DFT results

When K4PbTe3 in I4/mcm is calculated with PBEsol, the cell volume V is 1127 Å³, the number of formula units Z is 4 and the volume per atom is 35.22 Å³. When rhombohedral Au4BaSb2 in R-3m is calculated with PBEsol, the cell volume V (hexagonal axes, Z = 3) is 496.2 Å³.